DFT results

DFT (r2SCAN) gives NiCu3Ga4Al4 (R3m) a redness minus yellowness (a* − b*) of 4.0.
DFT (r2SCAN) predicts that Cr5Se8 (C2/m) has a redness minus yellowness (a* − b*) of 4.0.